Computed values

[the Bethe-Salpeter equation for an X-ray absorption spectrum (on r2SCAN's bands)] CAsOF7 in Cm: σ_abs at the first C K-edge XAS peak (BSE) = 9.90 Mb